{"formula": "Bi2AsS2", "sg": "C2/m", "case": "(20-3) surface, ending in S over S and As", "xc": "r²SCAN+rVV10", "surface energy [J/m²]": 0.49}
{"formula": "ordered Ge0.5Si0.5O2", "sg": "P3_121", "case": "(01-12) face", "xc": "r²SCAN+rVV10", "surface energy [J/m²]": 1.15}
{"formula": "NaDyTi2O6", "sg": "Pmn2_1", "case": "(210) face", "xc": "DFT-r2SCAN", "surface energy [J/m²]": 1.19}
{"formula": "Y2W2O7", "sg": "I4_1/a", "case": "(213) face", "xc": "r²SCAN+U", "surface energy [J/m²]": 1.47}